First-principles data

Task: estimate the r2SCAN result for rhombohedral CsGeCl3 in R3m (temperature: 300, carriers: holes, doping: 18).
Answer: mobility of holes at 300 K by AMSET along the second-best axis 35 cm²/(V s), share of polar phonons in the pure crystal's scattering of holes at 300 K 95 %, mobility with 10¹⁸ holes per cm³ at 300 K by AMSET 62 cm²/(V s), conductivity with 10¹⁸ holes per cm³ at 300 K by AMSET 10 S/cm, holes' deformation potential 5.1 eV and electronic permittivity, as AMSET was given it 3.9